First-principles data

Th2Zn17-type Sm2Fe15Al2 by DFT (r2SCAN) => Sm local moment (4f moments not included) -0.36 Bohr magnetons, Al local moment (4f moments not included) -0.14 Bohr magnetons
Pr2Co15Al2 (R-3m, No. 166) by DFT (r2SCAN) => Pr local moment (4f moments not included) -0.21 Bohr magnetons, Al local moment (4f moments not included) -0.07 Bohr magnetons